| formula | method | square root of the a-axis mean-square displacement of V at 298 K [angstrom] | square root of the b-axis mean-square displacement of V at 298 K [angstrom] | √⟨u_c²⟩ of V at 298 K [angstrom] | square root of the a-axis mean-square displacement of P at 298 K [angstrom] | square root of the b-axis mean-square displacement of P at 298 K [angstrom] | √⟨u_c²⟩ of P at 298 K [angstrom] |
|---|---|---|---|---|---|---|---|
| HP-(VO)2P2O7 | r2SCAN+U | 0.060 | 0.063 | 0.065 | 0.063 | 0.056 | 0.068 |